First-principles data

Within r2SCAN+rVV10, GaSeF (space group Pnnm) (remark: without LO-TO splitting) is found to have a highest Γ-point phonon frequency of 622 cm^-1. CoV2S6 (space group C2/m) was studied in r2SCAN+rVV10 (remark: without LO-TO splitting), where its highest Γ-point phonon frequency equals 439 cm^-1.